[r2SCAN+rVV10] C12H10CoN8 (P-1): magnetic moment = 0.00 μB/atom